First-principles data

Q: What does r2SCAN give for Cu₂AgF₆ (space group C2/m, monoclinic) (for T = 300 K)?
A: The median mean free path Λ of thermal energy carriers is 7.7 nm, the median heat-carrier speed is 2.0 km s⁻¹ and the median relaxation time of heat-carrying phonons is 3.5 ps.

Q: What does r²SCAN+U give for Ni₂AgRb₃F₉ (space group C2/m, monoclinic)?
A: The m*_DOS (electrons) is 1.7 m₀, the NC (300 K) is 5.6e+19 per cm³, the energy separation to the next conduction band of the same spin is 3.71 eV, the effective mass of a hole (m*h) is 2.2 m₀, the density-of-states mass md* for holes is 4.9 m₀ and the VB effective density of states at 300 K is 2.7e+20 per cm³.

Task: estimate the r²SCAN+rVV10 result for As₃SI₇ (space group Cm, monoclinic).
Answer: number of 4s electrons per arsenic atom in filled states 1.9, occupied As 4s band center relative to the valence band maximum -10.09 eV, number of 4p electrons per arsenic atom in filled states 2.7, number of 3p electrons per sulfur atom in filled states 4.4, occupied S 3p band center relative to the valence band maximum -2.84 eV and number of 5p electrons per iodine atom in filled states 5.1

Task: estimate the an optimally tuned hybrid result for Al₂Ca₃O₆ (space group P2₁, monoclinic).
Answer: calculated band-gap energy 7.35 eV

Task: estimate the r²SCAN+U result for BaNi3(P2O7)2 (space group P21/c).
Answer: magnetic moment 0.00 μ_B/atom

Task: estimate the r²SCAN shifted to the HSE06 gap result for Cu₃Ba₂O₆ (space group P2/m, monoclinic).
Answer: refractive index extrapolated to infinite wavelength 2.44, optical permittivity ε_opt 5.95, index of refraction at 589 nm 3.27, optical birefringence (λ → ∞) 0.999, birefringence (λ = 589 nm) 2.934 and direct absorption edge (α = 1 μm⁻¹) 1.68 eV

Q: What does LDA give for the (001) Al₆Ru₂Ni₃ surface (space group Immm, orthorhombic) (spin-unpolarized)?
A: The workfunction is 4.93 eV.

Task: estimate the r²SCAN+SOC result for valence-band holes in AgB₃O₅ (space group Pna2₁, orthorhombic) (remark: The holes are so heavy that they may hop rather than move in bands, which the calculation assumes).
Answer: Seebeck coefficient α for a doping density of 1e+18/cm³ at 900 K 854 uV/K, Seebeck coefficient α for a doping density of 1e+19/cm³ at 900 K 656 uV/K, Seebeck coefficient α for a doping density of 1e+20/cm³ at 900 K 457 uV/K and Seebeck coefficient α for a doping density of 1e+21/cm³ at 900 K 258 uV/K